Calculated properties

| compound | symmetry | theory | unit cell volume (36 atoms) [Å³] |
|---|---|---|---|
| SrRh3P2 | C2/m | r2SCAN | 581.0 |